Task: estimate the SevenNet-l3i5 (machine-learned potential) result for Pb2SnNbO6 (P4/mmm).
Answer: volume of the conventional unit cell (10 atoms) 140.3 Å³

Q: What does r2SCAN give for Ir₂VGa (I4/mmm)?
A: The volume of the conventional unit cell is 110.6 Å³ and the number of atoms in the cell is 8.

Q: What does r2SCAN+rVV10 give for Cs₂LiY₃Se₆ (P321)?
A: The volume of the conventional unit cell is 750.5 Å³, the number of formula units Z is 2 and the volume per atom is 31.27 Å³.

Task: estimate the r2SCAN result for MgPtCuAu (Pmmm).
Answer: volume of the conventional unit cell 59.60 Å³, number of formula units Z 1 and volume per atom 14.90 Å³

Task: estimate the r2SCAN result for CaCo₇Si₃ (I4/mmm).
Answer: volume of the conventional unit cell 556.6 Å³ and number of atoms in the cell 44

Q: What does LDA give for InGaSb₂ (P3m1)?
A: The volume of the conventional unit cell is 123.0 Å³, the number of formula units Z is 1 and the volume per atom is 30.75 Å³.

Task: estimate the r2SCAN result for CsBaCuF₅ (C2/c).
Answer: volume of the conventional unit cell (Z = 4) 700.5 Å³ and volume per atom 21.89 Å³

Task: estimate the MACE-MPA-0 (machine-learned potential) result for YHf₂N₃ (P3̄m1).
Answer: volume of the conventional unit cell 74.87 Å³ and number of formula units Z 1

Q: What does r2SCAN give for SnSbTe (P3m1)?
A: The volume of the conventional unit cell is 197.4 Å³, the number of atoms in the cell is 6 and the volume per atom is 32.90 Å³.

Task: estimate the r2SCAN result for CoNi₇Si₈ (P1̄).
Answer: volume of the conventional unit cell 379.2 Å³ and number of formula units Z 2

Q: What does r2SCAN give for BeIn2SiO6 (C2)?
A: The volume of the conventional unit cell (Z = 4) is 434.0 Å³.

Q: What does r2SCAN+rVV10 give for ZnCN₂ (zinc cyanamide) (Fdd2)?
A: The volume of the conventional unit cell (32 atoms) is 409.0 Å³.